| Compound | Symmetry | System | Method | Result |
|---|---|---|---|---|
| BaMg3Zn2 | P6/mmm | spin-orbit: if heavy | r2SCAN | ρ(300 K) for 8 nm × 8 nm wire (r2SCAN, SOC-corrected where applicable) 21.2 μΩ·cm |
| Sc5GeSe5 | C2/m, No. 12 | - | r2SCAN | ρ(300 K) for 8 nm × 8 nm wire (r2SCAN, SOC-corrected where applicable) 46.6 μΩ·cm; Drude relaxation time at 300 K (r2SCAN, with any spin-orbit correction) 21.7 fs; resistivity due to phonon scattering at 77 K, calculated with Ziman's formula 3.26 μΩ·cm; unscreened plasma frequency (r2SCAN, spin-orbit corrected where applicable) 2.82 eV; d ln ρ_e-ph/dT at T = 300 K (r2SCAN, SOC-corrected where applicable) 0.382 % per K; ρ_max/ρ_min over directions (r2SCAN, SOC-corrected where applicable) 1.27 |
| InTi2N | P63/mmc, No. 194 | - | r2SCAN | ρ(300 K) for 8 nm × 8 nm wire (r2SCAN, SOC-corrected where applicable) 54.5 μΩ·cm; Drude relaxation time at 300 K (r2SCAN, with any spin-orbit correction) 12.6 fs; resistivity due to phonon scattering at 77 K, calculated with Ziman's formula 2.89 μΩ·cm; unscreened plasma frequency (r2SCAN, spin-orbit corrected where applicable) 3.40 eV; d ln ρ_e-ph/dT at T = 300 K (r2SCAN, SOC-corrected where applicable) 0.424 % per K; ρ_max/ρ_min over directions (r2SCAN, SOC-corrected where applicable) 1.09 |
| GaPdTm | Pnma, No. 62 | - | r2SCAN | ρ(300 K) for 8 nm × 8 nm wire (r2SCAN, SOC-corrected where applicable) 38.0 μΩ·cm; Drude relaxation time at 300 K (r2SCAN, with any spin-orbit correction) 7.5 fs; Ziman resistivity ρ_e-ph at T = 77 K (r²SCAN plus SOC correction, if any) 7.49 μΩ·cm; unscreened plasma frequency (r2SCAN, spin-orbit corrected where applicable) 4.25 eV; d ln ρ_e-ph/dT at T = 300 K (r2SCAN, SOC-corrected where applicable) 0.345 % per K; ρ_max/ρ_min over directions (r2SCAN, SOC-corrected where applicable) 2.02 |